DFT results

Task: estimate the r²SCAN result for CaN2 in C2/c.
Answer: cell volume 154.1 Å³, number of atoms in the cell 12 and volume per atom 12.84 Å³